Computed values

Crystal  Symmetry  Method  Result
Pd₂Mg₅La  Immm  MS2  cell volume 349.3 Å³; number of formula units Z 2
K2TlReO6  Fm-3m  DFT (r2SCAN)  cell volume (40 atoms) 552.4 Å³; volume per atom 13.81 Å³
ScAgO₂  C2/m  DFT (LDA)  conventional cell volume (Z = 2) 105.1 Å³
AgTl4AlSe8  P-42m  optB86b-vdW  cell volume 404.2 Å³; number of formula units Z 1
cubic Laves phase Rh₂Y  -  DFT (r2SCAN)  conventional cell volume (24 atoms) 421.7 Å³
W₆Ta₁₄AsS₃₉  Pm  r²SCAN+rVV10  volume of the unit cell 1145 Å³; number of formula units Z 1; volume per atom 19.09 Å³
Al₂SbP  R-3m  DFT (r2SCAN)  volume of the unit cell (hexagonal axes) 234.8 Å³; number of formula units Z 3
WC-type NbN  -  PET-MAD-S 1.6 (machine-learned potential)  volume of the conventional unit cell (Z = 1) 21.92 Å³
CaSnC₂O₆  P-1  r²SCAN+rVV10  unit cell volume (20 atoms) 256.2 Å³; volume per atom 12.81 Å³
Na2SnCSbO7  P21/m  MACE-MPA-0 (machine-learned potential)  unit cell volume (24 atoms) 372.8 Å³
AlY₃  Pm-3m  r²SCAN+rVV10  conventional cell volume 108.9 Å³; number of atoms in the cell 4
CoRh₃Zr₄  Pm  SevenNet-l3i5 (machine-learned potential)  cell volume V 144.8 Å³; number of atoms in the cell 8
PtPdGe  P-62m  SevenNet-l3i5 (machine-learned potential)  unit cell volume (9 atoms) 142.0 Å³; volume per atom 15.78 Å³
Mg₂SrP₂  P-3m1  hybrid DFT (HSE06)  unit cell volume 115.6 Å³; number of atoms in the cell 5; volume per atom 23.13 Å³
Pd₃WMo₂Hf₆  Cmmm  hybrid DFT (HSE06)  volume of the unit cell 436.9 Å³; number of atoms in the cell 24
In₄BN₂As₃  R3m  DFT-PBEsol  volume of the conventional unit cell (hexagonal axes, Z = 3) 594.3 Å³